DFT results

r²SCAN with HSE06 band edges predicts that Nb incorporated on the Zr sublattice (NbZr) in triclinic TiZrCa2Si2O10 in P-1, triclinic (remark: further charges may be stable) has a no-phonon line energy for hole trapping by the defect in charge state 0 of 4.12 eV, a relaxation energy for hole capture in charge state 0 of 0.76 eV, an avg. phonon energy (h⁺ capture at q = 0) of 97 meV and an emission peak energy for radiative hole capture in charge state 0 of 3.37 eV.